Calculated properties

PET-OMAD-S (machine-learned potential) gives In2Au4BiSb (Amm2) a volume of 22 Å³/atom.
mBEEF gives La2Rh3Au (R-3m) a volume of 19 Å³/atom.
r2SCAN+rVV10 predicts that Pb2MgCl6 (P42/mnm) has a volume of 29 Å³/atom.
DFT (PBEsol) predicts that Cs3RbS2 (P-4m2) (under 0.5 GPa pressure) has a volume of 41 Å³/atom.